{"formula": "C₂HgN₂O₂", "sg": "Cmce, #64", "xc": "HSE06+D3", "conventional cell volume (28 atoms) [Å³]": 449.7}
{"formula": "PtCoNi6", "sg": "R-3m", "xc": "PET-OMat-S (machine-learned potential)", "cell volume (hexagonal axes) [Å³]": 277.7, "number of atoms in the cell": 24}